Computed values

Within HSE06, C4H8O8V in Aea2 is found to have a maximum magnitude of the atomic-sphere moment μ(V) of 0.71 Bohr magnetons and a maximum magnitude of the atomic-sphere moment μ(O) of 0.12 Bohr magnetons. Interstitial selenium in orthorhombic CuBSe<sub>2</sub> in Pna2<sub>1</sub> was studied in r2SCAN with HSE06 band edges, where its FWHM at 300 K of the luminescence from hole capture by a centre of charge -2 equals 0.21 eV. orthorhombic La<sub>4</sub>PdCu<sub>3</sub> in Pmm2 was studied in r2SCAN, where its N(E<sub>F</sub>) equals 0.83 per eV per atom. orthorhombic AgZnSb in Aem2 was studied in r2SCAN, where its mean atomic volume equals 23 Å3/atom. cubic YRhCu<sub>4</sub> in F-43m was studied in r2SCAN, where its smallest copper–copper separation d<sub>min</sub> equals 2.44 angstrom, its distance between the nearest rhodium and copper atoms equals 2.89 angstrom and its distance between the nearest yttrium and copper atoms equals 2.89 angstrom. A freestanding sheet of monoclinic GaBNP in C2/m (5-layer slab) was studied in HSE06+D3, where its cleavage energy E<sub>cl</sub> equals 0.4 J/m2. Within r2SCAN+rVV10, Cd5TeS4 in R3m is found to have a hole effective mass m<sub>h</sub>* in the (001) plane of 0.49 mₑ. Within r2SCAN+rVV10, orthorhombic ThPoSe in Pnma is found to have a Th 6d PDOS per atom integrated over occupied states of 2.4, a Th 5f PDOS per atom integrated over occupied states of 0.6, a normalized first moment of the occupied Th 5f projected density of states about the VBM of -2.15 eV, a Po 6p PDOS per atom integrated over occupied states of 4.3, a normalized first moment of the occupied Po 6p projected density of states about the VBM of -2.63 eV and a Se 4p PDOS per atom integrated over occupied states of 4.4. Within r2SCAN+rVV10, cubic Sn<sub>3</sub>As<sub>4</sub> in P-43m (temperature: 300 K) is found to have a 3rd-order/2nd-order force ratio in percent for thermal displacements with classical statistics of 18, a % of heat-carrying phonon scattering from 4ph processes of 9 and a Wigner coherence term as a percentage of total κ<sub>L</sub> of 1. Within r2SCAN, gamma0-Li<sub>2</sub>ZnSiO<sub>4</sub> (temperature: 600 K) is found to have a frequency below which phonons contribute 50% of κ<sub>L</sub> in 100 nm grains of 75 cm-1 and a frequency below which phonons contribute 90% of κ<sub>L</sub> in 100 nm grains of 183 cm-1. Within r2SCAN+rVV10, rhombohedral AgInSe<sub>2</sub> in R-3m is found to have a shear modulus of 21 GPa and a tensile modulus of 58 GPa. monoclinic NaScP<sub>2</sub>O<sub>7</sub> in P2<sub>1</sub>/c was studied in r2SCAN, where its E<sub>hull</sub> equals 0.0 meV per atom, its cohesive energy per atom equals 5.73 eV/atom and its calculated density equals 2.84 g/cm^3.